DFT results

Within r²SCAN+D4, monoclinic O17TiV6 [No. 12] is found to have a density of 3.36 g/cc and a ΔE vs. competing phases of 58 meV atom⁻¹.

Within r²SCAN+U+rVV10, monoclinic F7FeZr [No. 4] is found to have a density of 4.15 g/cc and a ΔE vs. competing phases of 21 meV atom⁻¹.

Within DFT-r2SCAN, rhombohedral AsGePZn [No. 160] is found to have a density of 4.733 g/cc, an average nearest-neighbor distance of 2.342 Å, an a-axis lattice constant of 3.927 Å, a lattice parameter c of 19.22 Å and a mean Ge-site bond distance (CN = 4) of 2.446 Å.

monoclinic CdO4PbZn [No. 10] was studied in DFT-r2SCAN, where its density equals 8.283 g/cc, its average nearest-neighbor distance equals 2.107 Å, its a-axis lattice constant equals 5.417 Å, its lattice constant b equals 3.237 Å, its lattice parameter c equals 10.27 Å and its conventional unit-cell parameter β equals 91.02 degrees.

Within DFT-r2SCAN, trigonal Ga2Ni3Sc [No. 164] is found to have a density of 7.41 g/cc, a ΔE vs. competing phases of 46 meV atom⁻¹, an energy of cohesion of 4.45 eV atom⁻¹ and a density of states at the Fermi level of 0.49 per eV per atom.

Within DFT-r2SCAN, trigonal ClFKNSr2 [No. 156] is found to have a density of 3.60 g/cc and an energy of cohesion of 3.99 eV atom⁻¹.

chalcopyrite-ordered AsGa2Sb was studied in r²SCAN+rVV10, where its density equals 5.51 g/cc, its ΔE vs. competing phases equals 17 meV atom⁻¹ and its energy of cohesion equals 3.29 eV atom⁻¹.

triclinic Ca5Co3O16Si4 [No. 2] was studied in r²SCAN+U, where its density equals 3.51 g/cc and its ΔE vs. competing phases equals -6 meV atom⁻¹.

Within DFT-r2SCAN, In2MnHgF6 [Fm-3m] is found to have a density of 5.293 g/cc, an average nearest-neighbor distance of 2.196 Å, an a-axis lattice constant of 9.093 Å and a mean Hg-site bond distance (CN = 6) of 2.726 Å.

Within DFT-r2SCAN, hexagonal AlIr3Pr2 [No. 194] is found to have a density of 12.96 g/cc, a ΔE vs. competing phases of -4 meV atom⁻¹ and a density of states at the Fermi level of 0.40 per eV per atom.

Within r²SCAN+rVV10, glassy IGZO (In:Ga:Zn = 60:32:8) (remark: a learned potential made the glass) is found to have a density of 6.274 g/cc, an E-modulus of 103.746 GPa, a cation coordination number (mean) of 5.140, a mean bond length of 2.069 Å and a formation energy E_f of -1.834 eV atom⁻¹.

tetragonal Al5CoFe4 [No. 123] (ISPIN = 1) was studied in DFT-r2SCAN, where its density equals 6.06 g/cc, its energy of cohesion equals 4.30 eV atom⁻¹ and its density of states at the Fermi level equals 1.162 per eV per atom.